## DyMoO4Br (P-1)
r²SCAN results
C11: 81.0 GPa
C12: 2.0 GPa
C13: 32.8 GPa
C22: 120 GPa
C23: 17.1 GPa
C33: 117 GPa

## CuMnTiS4 (Imma)
r²SCAN results
C44: 45.1 GPa
C55: 43.2 GPa
C66: 22.8 GPa